DFT results

DFT-r2SCAN gives Ti3Se [Cmcm, #63] a cell volume (Z = 4) of 260.5 Å³ and a volume per atom of 16.28 Å³.
DFT-r2SCAN gives wurtzite BeTe [P63mc] a cell volume of 90.81 Å³ and a number of atoms in the cell of 4.
DFT-PBE gives PbCs2O3 [Cmc2_1, #36] a cell volume of 568.6 Å³ and a number of formula units Z of 4.
DFT-r2SCAN gives Ta2Sc2C3 [R-3m, #166] a cell volume (hexagonal axes) of 282.0 Å³, a number of atoms in the cell of 21 and a volume per atom of 13.43 Å³.
r2SCAN+rVV10 gives Cs2NaYCl6 [Fm-3m] a cell volume of 1205 Å³ and a number of formula units Z of 4.
DFT-PBEsol gives VBiSrO5 [P-1, #2] a cell volume (Z = 2) of 250.4 Å³ and a volume per atom of 15.65 Å³.
PET-OMAD-S (machine-learned potential) predicts that Pd2Si [I4/mmm, #139] has a cell volume of 82.53 Å³ and a number of atoms in the cell of 6.
DFT (LDA) gives Sc2SbSe [P4/mmm, #123] a cell volume (Z = 1) of 85.78 Å³ and a volume per atom of 21.45 Å³.
DFT-r2SCAN gives Ir8Si [I4/mmm] a cell volume of 252.8 Å³ and a number of atoms in the cell of 18.
DFT-PBEsol gives HfZr2Tl6Ga3 [Fmmm] a cell volume of 1018 Å³ and a number of atoms in the cell of 48.
PET-OMat-S (machine-learned potential) predicts that TiRu2VN4 [P3m1, #156] has a cell volume (Z = 1) of 78.48 Å³ and a volume per atom of 9.810 Å³.
DFT-r2SCAN predicts that KRbP6 [I422, #97] has a cell volume of 520.0 Å³ and a number of formula units Z of 2.
r2SCAN+U+rVV10 gives FeBi2O5 [P1, #1] a cell volume (Z = 6) of 638.4 Å³ and a volume per atom of 13.30 Å³.
DFT-PBEsol predicts that Ca2Au4GaGe3 [P-4m2] has a cell volume of 200.0 Å³, a number of formula units Z of 1 and a volume per atom of 20.00 Å³.
RPBE gives zircon-type VCeO4 a cell volume of 366.7 Å³, a number of formula units Z of 4 and a volume per atom of 15.28 Å³.
DFT-r2SCAN predicts that Ni2MgB2 [I4/mmm, #139] has a cell volume of 97.90 Å³, a number of atoms in the cell of 10 and a volume per atom of 9.790 Å³.
MACE-MPA-0 (machine-learned potential) gives CoNi3SiGe [P3m1] a cell volume (Z = 1) of 67.64 Å³.
SCAN gives ZrWC [P3m1] a cell volume (Z = 1) of 42.83 Å³.
PET-OMat-S (machine-learned potential) gives Zn2MgN2 [P-3m1, #164] a cell volume (5 atoms) of 56.25 Å³ and a volume per atom of 11.25 Å³.
r2SCAN+rVV10 predicts that AlB5N3Sb3 [Amm2] has a cell volume (24 atoms) of 362.5 Å³.
rigid-ion Morse (force field) predicts that GeO2 [I4/m, #87] has a cell volume (24 atoms) of 278.1 Å³ and a volume per atom of 11.59 Å³.
SOGGA gives SiGe5 [P-4m2, #115] a cell volume (Z = 2) of 263.9 Å³ and a volume per atom of 21.99 Å³.
DFT-PBE predicts that BiNiEr4Sb8 [C2/m, #12] has a cell volume (56 atoms) of 1475 Å³ and a volume per atom of 26.34 Å³.
MACE-MPA-0 (machine-learned potential) gives Ga3Sb2As [Imm2] a cell volume of 332.5 Å³ and a number of atoms in the cell of 12.